DFT results

| compound | symmetry | system | theory | remark | result |
|---|---|---|---|---|---|
| NdCuS2 | P21/c | Nd self-interstitial | r2SCAN with HSE06 band edges | further charges may be stable | zero-phonon line for hole capture in charge state +2 1.47 eV; Franck–Condon shift for hole capture at charge +2 0.18 eV; average vibrational quantum for hole capture by a center of charge +2 24 meV; lower bound to the Huang-Rhys S factor for hole capture at a centre in charge state +2 7.6; classical barrier for nonradiative hole capture in charge state +2 2.25 eV; PL band maximum ħω_max for radiative capture of a VBM hole in charge state +2 1.29 eV |
| ZnAs | Pbca | - | r2SCAN | without LO-TO splitting | top zone-centre optical mode 260 cm-1 |
| Pb2Sn2HgS5 | Cm | - | GLLB-SC | doubtful | hole effective mass (harmonic mean over directions) 0.608 m₀ |
| Ag2SiSe3 | Cmc21 | holes | r2SCAN + SOC | The undoped crystal's own electrons and holes change the coefficient by 10 μV/K or more up to 10¹⁸ per cm³ at 900 K, and the second set's often at heavier doping and lower temperature too. Those values hang on the gap, and on giving electrons and holes the same relaxation time. r2SCAN usually makes a gap too narrow. HSE06 gives these bands a gap of 1.47 eV | Seebeck coefficient at 600 K and a carrier concentration of 1e+18 cm⁻³ 597 μV/K; Seebeck coefficient at 600 K and a carrier concentration of 1e+19 cm⁻³ 399 μV/K; Seebeck coefficient at 600 K and a carrier concentration of 1e+20 cm⁻³ 208 μV/K; Seebeck coefficient at 600 K and a carrier concentration of 1e+21 cm⁻³ 83 μV/K |
| Y3FeZn | C2/m | - | r2SCAN | - | 4d-projected electron count per Y site in the occupied bands 2.2; occupied Y 4d band centre relative to EF -1.42 eV; 3d-projected electron count per Fe site in the occupied bands 6.8; occupied Fe 3d band centre relative to EF -2.47 eV; 3d-projected electron count per Zn site in the occupied bands 9.9; occupied Zn 3d band centre relative to EF -7.23 eV |
| BaPtGaAl2 | I4mm | - | r2SCAN | - | R at λ = 450 nm 53 %; R at λ = 550 nm 59 %; R at λ = 633 nm 62 %; R at λ = 650 nm 63 % |
| K4SnBr6 | R-3c | - | r2SCAN+rVV10 | - | convex hull distance ΔE_hull 15 meV atom⁻¹; cohesive energy (E_coh) 3.12 eV/atom; mass density 3.36 g cm⁻³; formation enthalpy with spin-orbit coupling -1.655 eV/atom |
| C7H7FN2S | P21/c | - | r2SCAN+rVV10 shifted to the HSE06 gap | - | static refractive index n(0) 1.82; optical permittivity ε_opt 3.30; refractive index at a wavelength of 589 nm 1.87; long-wavelength Δn 0.385; double refraction for 589 nm light 0.442; Abbe value 20 |
| Fr2CuAgO4 | Amm2 | +3% [100] uniaxial strain, lateral dimensions fixed | PBEsol | - | E(ε) − E(0) 8.396 meV atom⁻¹; uniaxial stress (+ tensile, − compressive) 3.758 GPa |
| Fr2KCu2Cl6 | C2/m | - | r2SCAN+rVV10 | - | average volume of francium atoms by Bader partitioning 44.1 Å^3; average volume of potassium atoms by Bader partitioning 20.3 Å^3; average volume of copper atoms by Bader partitioning 15.0 Å^3; average volume of chlorine atoms by Bader partitioning 34.2 Å^3 |
| trimagnesium diantimonide | P-3m1 | - | LDA | - | theoretical smallest direct band-gap energy Eg,dir 1.19 eV |
| Li7W5O16 | Cm | - | r2SCAN | the magnetic order is undecided | maximum on-site magnetic moment 0.16 μ_B; magnitude of the spin polarization at the Fermi level 13 % |
| P21/c LaTaO4(001) on F-43m CdSe(110) | - | - | r2SCAN+rVV10 with HSE06 band edges | - | valence band offset of LaTaO4 with respect to CdSe -1.88 eV; conduction band offset of LaTaO4 with respect to CdSe 1.73 eV |
| Ta2CSeS | P3m1 | - | HSE06 | - | theoretical electronic band gap Eg with SOC included 0.00 eV |
| Zr2RuPtSb2 | I-42d | 300 K | r2SCAN | - | cubic anharmonicity of the forces at classical thermal amplitudes as a percentage of the harmonic term 13; four-phonon percentage of the total scattering rate of heat-carrying phonons 4; percentage of lattice thermal conductivity from wave-like tunnelling 2 |
| calcium squarate | I4/mcm | - | r2SCAN | - | volume 11 Å3/atom |
| Sc2AlCrO6 | R3 | - | r2SCAN+U | - | Cr quadrupolar coupling constant CQ (absolute value) 0.142 MHz; Cr NQR frequency ν_NQR (highest line) 0.071 MHz |
| Ca2HgZnS4 | I-42m | (103) surface | r2SCAN | - | E_surf 0.5 J/m2 |
| HfS2 | Fd-3m | Cl on S's site, in the growth that favours it most | r2SCAN with HSE06 band edges | Its formation energy is below zero at every Fermi level, so either the crystal takes up this defect in bulk, or a competing phase that would limit it isn't listed | formation energy (EF = Eg/2) -0.88 eV |
| Na3NdAc2Te6 | C2/m | - | r2SCAN+rVV10 | - | enthalpy of formation -1.6 eV/atom |
| LaMg2Ni2 | C2/m | (100) surface, ending in half a plane of La over Mg | r2SCAN | - | outward displacement of the outermost La atoms relative to the slab centre -0.37 Å |
| a-Ta20.4Al8.5Hf2.5O68.7 | - | - | r2SCAN+rVV10 | a learned potential made the glass | dielectric constant (electronic part) 3.87; static dielectric constant κ 15.7 |
| La2HCl3 | C2/m | - | r2SCAN+rVV10 | - | volume 26 Å3/atom |
| MgIr6Si4 | P-6m2 | - | r2SCAN | - | unscreened plasma frequency 3.41 eV; rms Fermi velocity ⟨v_F²⟩^(1/2) 4.99 ×10⁵ m/s; ρ0λ product 22.0 ×10⁻¹⁶ Ω m²; minimum unscreened plasma frequency 3.37 eV; largest intraband plasma frequency 3.47 eV; best-axis ρλ 21.6 ×10⁻¹⁶ Ω m² |